Simulation summary

crystal & symmetry & functional & result \\
\hline
NiCo3FeSe5 & C2 & DFT (r2SCAN) & cell volume (Z = 4) 835.2 Å³; volume per atom 20.88 Å³ \\
ScIn2GaO6 & #146 & WC & cell volume (hexagonal axes) 351.2 Å³; number of formula units Z 3 \\
BiSbSTeSe & Cm & DFT-LDA & cell volume (20 atoms) 547.7 Å³; volume per atom 27.39 Å³ \\
Ga3AlP2As2 & #42 & PET-OMAD-S (machine-learned potential) & cell volume (32 atoms) 686.1 Å³ \\
CaNpVO6 & #15 & DFT (r2SCAN) & cell volume 532.1 Å³; number of formula units Z 4 \\
LaH2Cl & R-3m & r²SCAN+D3(BJ) & cell volume (hexagonal axes) 412.0 Å³; number of atoms in the cell 24 \\
Rb2MgBr2Cl2 & #139 & r²SCAN+SOC & cell volume (Z = 2) 431.1 Å³ \\
AlBi3Mo4N12 & #5 & DFT (r2SCAN) & cell volume 583.1 Å³; number of atoms in the cell 40 \\
Ni6MnO8 & #166 & MACE-MPA-0 (machine-learned potential) & cell volume (hexagonal axes) 456.0 Å³; number of atoms in the cell 45 \\
SiGeC2 & #115 & hybrid DFT (HSE06) & cell volume (8 atoms) 88.38 Å³; volume per atom 11.05 Å³ \\
Y3Ga2Ge2 & C2/m & BEEF-vdW & cell volume (14 atoms) 313.7 Å³ \\
Tl2VO3 & #62 & PBE+U & cell volume 501.1 Å³; number of atoms in the cell 24 \\